Formula, Symmetry, Theory, Imaginary part of the interband dielectric function at 3 eV, Imaginary part of the interband dielectric function at 5 eV
RhAu3Zn4, No. 123, r²SCAN, 8.4, 5.5